At the r2SCAN meta-GGA level, Hf4FeRh3 [P4/mmm] shows an energy above the convex hull of 43 meV/atom, an E_coh of 6.52 eV/atom, a Fermi-level density of states of 0.60 per eV per atom, a bare electronic specific heat coefficient γ of 11.36 mJ/(mol K²), a calculated density of 13.23 g/cc and a formation energy with SOC of -0.724 eV/atom. At the r2SCAN meta-GGA level, AlCuNiHf [F-43m, No. 216] shows an energy above the convex hull of 12 meV/atom, an E_coh of 5.14 eV/atom, a Fermi-level density of states of 0.38 per eV per atom, a bare electronic specific heat coefficient γ of 3.64 mJ/(mol K²), a calculated density of 9.60 g/cc and a formation energy with SOC of -0.512 eV/atom. At the r2SCAN meta-GGA level, Pt14PdGe [Cmmm, No. 65] shows an energy above the convex hull of 31 meV/atom, an E_coh of 5.53 eV/atom, a Fermi-level density of states of 1.01 per eV per atom, a bare electronic specific heat coefficient γ of 37.9 mJ/(mol K²), a calculated density of 19.59 g/cc and a formation energy with SOC of -0.047 eV/atom. According to r2SCAN meta-GGA, ZnFeMn2N [P4/mmm, No. 123] has an energy above the convex hull of 44 meV/atom, an E_coh of 3.76 eV/atom, a Fermi-level density of states of 0.21 per eV per atom, a bare electronic specific heat coefficient γ of 2.45 mJ/(mol K²) and a calculated density of 6.88 g/cc. At the r2SCAN meta-GGA level, Bi12SbO20 [I23, No. 197] shows an energy above the convex hull of 48 meV/atom, an E_coh of 3.90 eV/atom, a Fermi-level density of states of 0.25 per eV per atom, a bare electronic specific heat coefficient γ of 19.1 mJ/(mol K²), a calculated density of 8.91 g/cc and a formation energy with SOC of -1.123 eV/atom. At the r2SCAN meta-GGA level, AgCuY4 [P4/mmm, No. 123] shows an energy above the convex hull of 46 meV/atom, an E_coh of 4.02 eV/atom, a Fermi-level density of states of 0.79 per eV per atom, a bare electronic specific heat coefficient γ of 11.22 mJ/(mol K²) and a calculated density of 5.58 g/cc. According to r2SCAN meta-GGA, InAgPdLa [R3m, No. 160] has an energy above the convex hull of 72 meV/atom, an E_coh of 3.92 eV/atom, a Fermi-level density of states of 0.93 per eV per atom, a bare electronic specific heat coefficient γ of 8.80 mJ/(mol K²) and a calculated density of 8.27 g/cc. According to r2SCAN meta-GGA, GaFe8Ti3 [R3m, No. 160] has an energy above the convex hull of 32 meV/atom, an E_coh of 4.70 eV/atom, a Fermi-level density of states of 0.57 per eV per atom, a bare electronic specific heat coefficient γ of 16.1 mJ/(mol K²) and a calculated density of 6.97 g/cc. According to r2SCAN meta-GGA, Pt4Mg4Si3 [C2/c, No. 15] has an energy above the convex hull of 0.0 meV/atom, an E_coh of 4.80 eV/atom, a Fermi-level density of states of 0.18 per eV per atom, a bare electronic specific heat coefficient γ of 4.7 mJ/(mol K²), a calculated density of 8.64 g/cc and a formation energy with SOC of -0.826 eV/atom. At the r2SCAN meta-GGA level, AlBa3O5 [I4/mcm, No. 140] shows an energy above the convex hull of 55 meV/atom, an E_coh of 5.50 eV/atom, a Fermi-level density of states of 0.51 per eV per atom, a bare electronic specific heat coefficient γ of 10.80 mJ/(mol K²) and a calculated density of 5.65 g/cc. At the r2SCAN meta-GGA level, Pa8CrS17 [C2/m, No. 12] shows an energy above the convex hull of 0.0 meV/atom, an E_coh of 5.89 eV/atom, a Fermi-level density of states of 0.47 per eV per atom, a bare electronic specific heat coefficient γ of 28.6 mJ/(mol K²), a calculated density of 7.01 g/cc and a formation energy with SOC of -1.866 eV/atom. At the r2SCAN meta-GGA level, Zn2Au4Hf [R-3m, No. 166] shows an energy above the convex hull of 103 meV/atom, an E_coh of 3.57 eV/atom, a Fermi-level density of states of 0.40 per eV per atom, a bare electronic specific heat coefficient γ of 6.58 mJ/(mol K²), a calculated density of 14.72 g/cc and a formation energy with SOC of -0.299 eV/atom.